NH₄(H₂O₂)F [Pnma]; r²SCAN+rVV10; m_e* along c 0.68 m₀; m_e* along a 15 m₀; electron m* (∥ b) 17 m₀
C₁₂H₈CoN₈ [P-1]; r²SCAN+rVV10; m_e* (17° from [001]) 35 m₀